Formula & Symmetry & Functional & Energy above hull [meV/atom] & Cohesive energy [eV/atom] & States at Fermi level [per eV per atom] & Unenhanced Sommerfeld coefficient [mJ/(mol K²)] & Density [g/cm³] \\
\hline
RuNiYSi$_2$ & I$\bar{4}$m2 & DFT-r2SCAN & 15 & 5.79 & 0.47 & 5.50 & 6.50 \\